Simulation summary

## CdGePSb (space group R3m)
PET-OMAD-S (machine-learned potential) results
conventional cell volume (hexagonal axes): 319.1 Å³
number of atoms in the cell: 12

## CaF2 (space group Fm-3m)
PET-OMat-S (machine-learned potential) results
conventional cell volume: 167.9 Å³
number of atoms in the cell: 12